DFT results

According to PBEsol + spin-orbit coupling, monoclinic ordered Zr0.5Ti0.5Te2 (P2/m) has an Eliashberg coupling constant λ of 0.37, a relative contribution of the three lowest phonon branches to λ of 18 %, a superconducting critical temperature Tc of 0.11 K, an anisotropic superconducting transition temperature of 0.16 K, a Tc (McMillan) of 0.13 K and a Tc (Allen-Dynes) of 0.14 K.
According to HSE06 + spin-orbit coupling, conduction electrons in tetragonal CdBe4Te5 (I-4m2) has a thermopower at 900 K for a doping level of 1e+18 cm⁻³ of -646 uV/K, a thermopower at 900 K for a doping level of 1e+19 cm⁻³ of -449 uV/K, a thermopower at 900 K for a doping level of 1e+20 cm⁻³ of -265 uV/K and a thermopower at 900 K for a doping level of 1e+21 cm⁻³ of -117 uV/K.
At the r2SCAN+rVV10 level, rhombohedral CdAlBiTe (R3m) shows an electron effective mass mn* (density of states) of 0.037 m_0, an effective density of states in the conduction band at room temperature of 1.8e+17 cm^-3, a ΔE to next CB of 1.04 eV, a mh of 0.35 m_0, a density-of-states mass md* for holes of 0.88 m_0 and a Nv at room temperature of 2.1e+19 cm^-3.
According to DFT (r2SCAN), hexagonal HoZn5 (P63/mmc) has a worst-axis ρ0λ of 29.2 ×10⁻¹⁶ Ω m².
According to DFT (r2SCAN), hexagonal TmNi4B (P6/mmm) has a worst-axis ρ0λ of 23.9 ×10⁻¹⁶ Ω m².
At the PBEsol+DMFT level, hexagonal Mn4AuC2As(11-20) (P-6m2) (t_film = 5.9 Å) shows a largest paramagnetic-state d-shell local moment at long times of 3.515 μ_B and a maximum short-time (τ = 0) d-shell moment of 3.687 μ_B.
According to r2SCAN+U, Ca2HfVO6 (P21/c) has a magnetic moment of 0.10 μ_B/atom.
At the r2SCAN+U level, trigonal Pb2ZnCoGe2O8 (P3) (remark: the magnetic order is undecided) shows a maximum atomic magnetic moment μ_max of 2.50 μ_B, a μ0M of 0.16 T and an energy of the lowest non-ferromagnetic order relative to the ferromagnetic state of 0.0 meV per magnetic atom.
According to r2SCAN+rVV10, amorphous Si88Ti7Al5 oxide (remark: a learned potential made the glass; this method failed its lab check; its conductivities tend to be low) has an AF thermal conductivity at 600 K of 1.12 W m-1 K-1.
According to DFT (r2SCAN), tetragonal SrCa2GeO (P4/mmm) has a NN Ca–O separation of 2.38 Å, a NN Sr–O separation of 2.48 Å and a NN Sr–Ge separation of 3.37 Å.
According to hybrid DFT (HSE06), Ca2NiO4 (I4/mmm) has a highest Ni on-site moment magnitude within atom-centered spheres of 0.60 μ_B and a highest O on-site moment magnitude within atom-centered spheres of 0.16 μ_B.
According to r2SCAN+rVV10, MgI2 (0001) [P-3m1] on top of CdS (0001)B [P63mc], lattice match 2 has a work of interfacial separation of 0.319 J/m^2, a shortest interfacial contact distance of 3.26 Å and an interface dipole of -0.601 eV.
According to DFT (r2SCAN), Pt3Zn2Al (Cmmm) has an ε′(633 nm) of -5.4 and a dielectric loss factor ε″ at 633 nm wavelength of 11.
According to DFT (r2SCAN), cubic Nb3Cr3C(311) (Fd-3m) (ISPIN = 1) has a surface energy γ of 3.21 J/m^2.
At the DFT (r2SCAN) level, rhombohedral MnPd3Pt3 (R-3) shows a bulk modulus B0 of 204 GPa.
At the r2SCAN shifted to the HSE06 gap level, orthorhombic LiNpSb2O8 (Cmmm) shows a refractive index n (λ → ∞) of 1.95, a high-frequency dielectric constant ε∞ of 3.81, a refractive index at a wavelength of 589 nm of 1.99, a birefringence Δn at long wavelengths of 0.190, a Δn at 589 nm of 0.199 and an Abbe number Vd of 33.
According to DFT (r2SCAN), hexagonal Tb3Mn2C6 (P63/m) has a F_vib including zero-point energy at 50 K of 75 meV atom⁻¹, a F_vib including zero-point energy at 100 K of 73 meV atom⁻¹, a F_vib including zero-point energy at 200 K of 62 meV atom⁻¹, a F_vib including zero-point energy at 298 K of 44 meV atom⁻¹, a F_vib including zero-point energy at 600 K of -45 meV atom⁻¹ and a F_vib including zero-point energy at 1000 K of -218 meV atom⁻¹.
At the DFT (PBEsol) level, Y2PdGa (Fm-3m) shows a C44 of 37.17 GPa, a Poisson's ratio from the Hill-averaged bulk and shear moduli of 0.364, a polycrystalline longitudinal sound velocity of 4.202 km/s, an isotropic aggregate VS of 1.941 km/s and a Debye temperature from elastic constants of 233.9 K.
According to DFT (r2SCAN), tetragonal ScHf2Co2 (P4/mbm) has a modulus of elasticity in shear of 25.4 GPa, a Young's modulus of elasticity of 71.2 GPa, a Poisson's ratio σ of 0.40, a mass density of 10 g/cm3, a bulk modulus (K) of 119 GPa and a universal elastic anisotropy (AU) of 3.7.
At the DFT (r2SCAN) level, a dilute O solute on C's site in V2C (P-3m1) (remark: with a chemical potential of -1.68 eV for the replaced atom) shows an E_sol relative to the pure solute element of -4.27 eV.
At the DFT (r2SCAN) level, CaCoRhSi2 (I-4m2) shows a mean atomic volume of 15.7 Å^3/atom.
According to r2SCAN+rVV10 and r2SCAN, hexagonal Hg3AsSe4I (P63mc) has a frequency of the strongest IR mode of 135 cm-1, an intensity of the strongest infrared line of 405 km/mol, a sum of infrared (IR) band intensities of 1127 km/mol and a highest polar longitudinal optical phonon frequency of 273 cm-1.
According to r2SCAN+U, monoclinic Eu2Cl5 (C2/c) has a magnetic Curie temperature of 7.2 K, a T_ord (mean field) of 10 K, a Curie–Weiss temperature of 10 K and a magnon bandwidth of 1.3 meV.
At the r2SCAN+rVV10 level, orthorhombic La3GaSe6 (Cmc21) shows a computed hydrostatic deformation potential of the lowest direct gap (dE/d ln V) of 0.65 eV and a bulk modulus (K) of 52.8 GPa.
According to DFT (r2SCAN), tetragonal LaYGa4 (I-4m2) has a La 5d partial density of states at the Fermi level per eV per La atom of 0.87, a La 4f partial density of states at the Fermi level per eV per La atom of 0.073, an Y 4d partial density of states at the Fermi level per eV per Y atom of 0.83, a Ga 4s partial density of states at the Fermi level per eV per Ga atom of 0.013 and a Ga 4p partial density of states at the Fermi level per eV per Ga atom of 0.28.
According to DFT (r2SCAN), hexagonal Y3AgIn5 (P-62m) has a C11 of 97.5 GPa, a C12 of 58.9 GPa, a C13 of 47.4 GPa, a C33 of 113 GPa and a C44 of 51.2 GPa.
At the DFT (r2SCAN) level, tetragonal Fr2AgSbBr2Cl4 (I4/mmm) shows a softest optical mode frequency at q = 0 (negative if unstable) of 24.77 cm-1, an average ε∞ of 4.409, a direction-averaged n(0) of 2.100 and an optical anisotropy Δn (ne − no) of 0.173.
At the r2SCAN+rVV10 level, Pt2B (10-10) [P63/mmc] on top of ScAl3N4 (010) [Cm] [wurtzite (11-20)] (remark: this method failed a lab check: work of separation) shows a work of interfacial separation of 3.18 J/m^2.
At the DFT (PBEsol) level, Zr6Al2P (P-62m) shows a softest optical mode frequency at q = 0 (negative if unstable) of 111.0 cm-1, an ab-plane electron-phonon resistivity at room temperature of 125.0 μΩ-cm, a c-axis ρe-ph at room temperature of 35.89 μΩ-cm, an electron-phonon coupling strength λ of 0.553 and an electron mean free path λ (300 K) of 2.760 nm.
According to DFT (r2SCAN), monoclinic LiSmP4O12 (C2/c) (for T = 300 K) has a heat-carrier mean free path (median) of 35 nm, a median speed of heat-carrying phonons of 3.0 km/s and a median τph (heat carriers) of 10 ps.
According to r2SCAN+rVV10 with HSE06 band edges, O incorporated on the S sublattice in cinnabar (mercuric sulfide) (P3221) (at the defect's most favorable μ limit) has a formation energy with the Fermi level at midgap of 1.18 eV.
According to hybrid DFT (HSE06), monoclinic aminosuccinic acid (C4H7NO4) (C2/c) has a computed direct band gap of 6.42 eV and a computed Eg (with SOC) of 6.42 eV.